Calculated properties

| Crystal | Symmetry | Method | Remark | Result |
|---|---|---|---|---|
| a-W–Cu–Fe (58 at.% W, 25 at.% Cu and 17 at.% Fe) | - | r2SCAN | a learned potential made the glass; some cells are partly ordered | density 15.2 g/cm³ |
| ZrTi2B6 | P6/mmm, no. 191 | r2SCAN | - | colour CIELAB (L*) 79; colour CIELAB (a*) 0.00; colour CIELAB (b*) 5; colour CIELAB (C*) 5 |
| YAg5 | C2/m, no. 12 | r2SCAN | - | interband ε2 (0.5 eV) 66; interband ε2 (0.75 eV) 45; interband ε2 (1 eV) 28; interband ε2 (1.25 eV) 17; interband ε2 (1.5 eV) 13; interband ε2 (2 eV) 9.7 |
| SrNb2O6 | C2/m, no. 12 | r2SCAN | - | field gradient Vzz (Sr) 5.25 ×10²¹ V/m²; field gradient's asymmetry (Sr) 0.15; quadrupole coupling size (Sr) 38.7 MHz; highest NQR line (Sr) 6.45 MHz; field gradient Vzz (Nb) -3.57 ×10²¹ V/m²; field gradient's asymmetry (Nb) 0.24 |